DFT results

Sr3Mg2Zn (space group P4/mmm) was studied in DFT-r2SCAN, where its E_hull equals 42 meV per atom, its E_coh equals 1.79 eV atom⁻¹, its DOS at E_F equals 0.79 per eV per atom, its γ_bare equals 11.16 mJ/(mol K²) and its crystal density equals 3.05 g/cm^3.
Ba2Ga3Al6 (space group P-62m) was studied in DFT-r2SCAN, where its E_hull equals 56 meV per atom, its E_coh equals 3.41 eV atom⁻¹, its DOS at E_F equals 0.30 per eV per atom, its γ_bare equals 7.7 mJ/(mol K²) and its crystal density equals 4.34 g/cm^3.
Within DFT-r2SCAN, Zr2O (space group P-3m1) is found to have an E_hull of 73 meV per atom, an E_coh of 6.65 eV atom⁻¹, a DOS at E_F of 0.28 per eV per atom, a γ_bare of 1.98 mJ/(mol K²) and a crystal density of 6.83 g/cm^3.
Within DFT-r2SCAN, Lu3PSe2 (space group P-3m1) is found to have an E_hull of 27 meV per atom, an E_coh of 5.42 eV atom⁻¹, a DOS at E_F of 0.34 per eV per atom, a γ_bare of 4.86 mJ/(mol K²) and a crystal density of 9.08 g/cm^3.